We ran DFT-PBE on Ga2La3Mg3Tl in #174 and found that its cell volume (9 atoms) is 242.0 Å³.
When AsNb3 in #223 is calculated with DFT (r2SCAN), the cell volume (Z = 2) is 134.6 Å³ and the volume per atom is 16.82 Å³.
When NpSe in Pm-3m is calculated with DFT (r2SCAN), the cell volume is 46.61 Å³, the number of atoms in the cell is 2 and the volume per atom is 23.30 Å³.
We ran DFT-PBE on FeMnNi in #107 (remark: not the ground state) and found that its cell volume (6 atoms) is 66.46 Å³.